DFT results

When Al₂GaCuLa in Imm2 is calculated with r²SCAN, the cell volume V (10 atoms) is 193.8 Å³.